Computed values

V2SiO4 [Pnma, No. 62]; r2SCAN+U; splitting between the top valence band and the next same-spin band: 0.00 eV
Ag2Sc2PaS6 [C2/m, No. 12]; r2SCAN; splitting between the top valence band and the next same-spin band: 1.57 eV
CoCrF5 [Immm]; r2SCAN+U; splitting between the top valence band and the next same-spin band: 0.03 eV
AgNiInF6 [P-31c, No. 163]; r2SCAN+U; splitting between the top valence band and the next same-spin band: 0.00 eV
NaLiTcO4 [Cmcm, No. 63]; r2SCAN; splitting between the top valence band and the next same-spin band: 2.81 eV
Ba4SmRu3O12 [Cm, No. 8]; r2SCAN; splitting between the top valence band and the next same-spin band: 0.02 eV
Rb2CoSe2 [Ibam, No. 72]; r2SCAN+rVV10; splitting between the top valence band and the next same-spin band: 0.01 eV
MnInCrS4 [Imma]; r2SCAN; splitting between the top valence band and the next same-spin band: 0.01 eV
Rb2MnSnS4 [I-4, No. 82]; r2SCAN+rVV10; splitting between the top valence band and the next same-spin band: 0.62 eV